Computed values

PBE predicts that MoGeSi (space group I4mm) has a volume of the unit cell (Z = 2) of 86.88 Å³.
PET-MAD-S 1.6 (machine-learned potential) predicts that beta1-trinickel silicide has a unit cell volume of 41.62 Å³, a number of formula units Z of 1 and a volume per atom of 10.40 Å³.
PET-OMat-S (machine-learned potential) gives Ta2NiMo6 (space group C2/m) a cell volume V (18 atoms) of 285.2 Å³.
PET-OMat-S (machine-learned potential) predicts that ordered Zr0.5Ti0.5O2 (space group I-4m2) has a unit-cell volume of 157.7 Å³ and a number of atoms in the cell of 12.
SCAN+rVV10 predicts that YAu (space group Cmcm) has a cell volume (8 atoms) of 185.4 Å³ and a volume per atom of 23.18 Å³.
r²SCAN predicts that VTlH (space group P4/nmm) has a cell volume (60 atoms) of 922.2 Å³.
PBEsol predicts that WC2 (space group R-3m) has a unit cell volume (hexagonal axes, 9 atoms) of 75.90 Å³.
PET-MAD-S 1.6 (machine-learned potential) predicts that PbHg4S3Se2 (space group Imm2) has a unit-cell volume (Z = 2) of 585.3 Å³.
r²SCAN gives AlHfBO5 (space group P21/c) a unit cell volume of 331.8 Å³, a number of formula units Z of 4 and a volume per atom of 10.37 Å³.
r2SCAN+U predicts that Mn2F5 (space group Cmmm) has a unit cell volume (Z = 2) of 205.4 Å³.
PET-MAD-S 1.6 (machine-learned potential) predicts that In4Al2PN5 (space group P3m1) has a volume of the conventional unit cell of 180.5 Å³ and a number of formula units Z of 1.
PET-MAD-S 1.6 (machine-learned potential) gives Sb4GaP3As2 (space group Cm) a unit cell volume (Z = 2) of 489.4 Å³.
PBE gives TiMoCSn (space group Pmm2) a cell volume V (Z = 1) of 73.31 Å³.
PBEsol gives Ga4PAs2Sb (space group Amm2) a conventional cell volume of 375.8 Å³ and a number of atoms in the cell of 16.
HSE06 predicts that NaInS (space group Cmcm) has a cell volume (12 atoms) of 305.3 Å³ and a volume per atom of 25.44 Å³.
PBEsol predicts that TiTaC2 (space group P4/mmm) has a conventional cell volume of 41.93 Å³ and a number of formula units Z of 1.
PET-OMat-S (machine-learned potential) predicts that ordered Mg0.25Zn0.75O (space group I-42m) has a cell volume of 197.6 Å³ and a number of atoms in the cell of 16.
LDA gives monoclinic gallium(II) telluride (space group C2/m) a conventional cell volume (Z = 12) of 681.2 Å³.
PBE0 predicts that Cu2InAlS4 (space group I-42m) has a cell volume V (16 atoms) of 319.3 Å³.
PBEsol predicts that CeMgF6 (space group Fm-3m) has a unit-cell volume (32 atoms) of 570.6 Å³ and a volume per atom of 17.83 Å³.
r²SCAN predicts that YCu3Ge2 (space group I4/mmm) has a cell volume (144 atoms) of 2280 Å³.
PBEsol gives HfIn3N4 (space group Pm-3m) a unit cell volume (8 atoms) of 101.0 Å³.
r2SCAN+rVV10 gives Ti2CTe2 (space group P-3m1) a unit cell volume of 94.55 Å³ and a number of atoms in the cell of 5.
r²SCAN gives Zn2SeS (space group P2) a unit cell volume of 229.7 Å³ and a number of atoms in the cell of 12.
PBE+D3 predicts that simple cubic elemental tin has a unit-cell volume (1 atom) of 29.61 Å³.
r²SCAN gives Na2Mn2S3 (space group C2/c) a cell volume (Z = 8) of 1182 Å³.
MACE-MPA-0 (machine-learned potential) gives CrTaO4 (chromium(III) tantalate) (space group Cmmm) a unit cell volume (12 atoms) of 135.2 Å³.
r²SCAN predicts that U2Mn3FeGe4 (space group C2) has a unit cell volume of 359.4 Å³, a number of atoms in the cell of 20 and a volume per atom of 17.97 Å³.
r²SCAN predicts that OsPS (space group P21/c) has a unit cell volume of 182.3 Å³ and a number of atoms in the cell of 12.
r²SCAN predicts that CdZn2SnSe2Te2 (space group Cmm2) has a unit cell volume of 476.0 Å³, a number of atoms in the cell of 16 and a volume per atom of 29.75 Å³.
r2SCAN+rVV10 gives CsAgHfTe2S (space group P21/m) a volume of the conventional unit cell (12 atoms) of 361.2 Å³ and a volume per atom of 30.10 Å³.
r2SCAN+rVV10 gives Sr3Ga2O6 (space group R-3) a cell volume V (hexagonal axes) of 1593 Å³, a number of formula units Z of 9 and a volume per atom of 16.09 Å³.